Calculations on MgV₃O₄ (space group Pmmm) with r²SCAN+U yield a unit cell volume (8 atoms) of 79.36 Å³ and a volume per atom of 9.920 Å³.

Calculations on Y3LuO6 (space group P3m1) with MACE-MPA-0 (machine-learned potential) yield a unit cell volume of 135.7 Å³, a number of atoms in the cell of 10 and a volume per atom of 13.57 Å³.

Calculations on TlInS (space group Cmcm) with r2SCAN yield a unit cell volume (Z = 4) of 341.9 Å³ and a volume per atom of 28.49 Å³.

With SevenNet-0 (machine-learned potential), we obtain for CoPd3Ni3 (space group R3m) a unit cell volume (hexagonal axes, 21 atoms) of 272.5 Å³.

Calculations on ScRuAl₂O₆ (space group R3) with PBE yield a unit cell volume (hexagonal axes) of 301.7 Å³ and a number of atoms in the cell of 30.

With PBEsol, we obtain for Ca₄Cd₃CuO₈ (space group I4/mmm) a unit cell volume (Z = 2) of 430.4 Å³ and a volume per atom of 13.45 Å³.

Calculations on Y₃Al (space group Pm-3m) with PBEsol yield a unit cell volume of 104.7 Å³ and a number of formula units Z of 1.

With r2SCAN, we obtain for Cu₂BeGeSe₄ (space group I-4) a unit cell volume of 324.0 Å³ and a number of formula units Z of 2.

With MACE-MPA-0 (machine-learned potential), we obtain for In₂SbAl₂P₅ (space group I-4m2) a unit cell volume of 491.1 Å³, a number of formula units Z of 2 and a volume per atom of 24.55 Å³.

With HSEsol, we obtain for Bi₈MoAs₇S₂₄ (space group P1) a unit cell volume (40 atoms) of 925.2 Å³.

Calculations on K₂LaSbTe₃S (space group Pm) with PBEsol yield a unit cell volume of 273.1 Å³ and a number of atoms in the cell of 8.

With PET-MAD-S 1.6 (machine-learned potential), we obtain for SrPtIn₂ (space group Cmcm) a unit cell volume of 394.4 Å³, a number of atoms in the cell of 16 and a volume per atom of 24.65 Å³.

With r²SCAN+U, we obtain for BeV₄O₈ (space group F-43m) a unit cell volume of 514.3 Å³ and a number of atoms in the cell of 52.

Calculations on Hf₂GaN (space group P6₃/mmc) with AM05 yield a unit cell volume of 120.3 Å³ and a number of formula units Z of 2.

Calculations on Zn₅In₂S₈ (space group I-4m2) with HSE06 yield a unit cell volume of 657.8 Å³ and a number of formula units Z of 2.

With HSE06, we obtain for MgCoIrSn (space group F-43m) a unit cell volume (16 atoms) of 250.8 Å³.

Calculations on Hf₃ZrN₂ (space group C2/m) with r2SCAN yield a unit cell volume of 376.6 Å³ and a number of atoms in the cell of 24.

Calculations on Ti₅W₄Os₃Cu₆ (space group P4mm) with PBE yield a unit cell volume of 259.6 Å³ and a number of atoms in the cell of 18.

Calculations on AgGaBr4 (space group C2221) with r2SCAN yield a unit cell volume (24 atoms) of 796.6 Å³.

With PBEsol, we obtain for HfZrTa₂W₄C₈ (space group P-1) a unit cell volume of 174.6 Å³, a number of formula units Z of 1 and a volume per atom of 10.91 Å³.

Calculations on Sc₃Ir₂Cu (space group P4/mmm) with PBEsol yield a unit cell volume of 98.13 Å³ and a number of atoms in the cell of 6.

Calculations on MgZnSe₂ (space group R3m) with PBEsol yield a unit cell volume (hexagonal axes) of 290.8 Å³ and a number of formula units Z of 3.

Calculations on NiAu₂CuSn₄ (space group C2/m) with HSE06 yield a unit cell volume of 321.5 Å³ and a number of atoms in the cell of 16.

With r2SCAN, we obtain for Sr₇CaAs₄ (space group C2/m) a unit cell volume of 772.8 Å³, a number of formula units Z of 2 and a volume per atom of 32.20 Å³.